1. B₂Ta₃ (P4/mbm, #127), dilute Cu impurity: r²SCAN heat of solution of Cu 1.03 eV, heat of solution of Cu at saturation 1.03 eV, change of volume by one atom of Cu 7.6 Å³, excess of the heat at saturation over that from the element 0.00 eV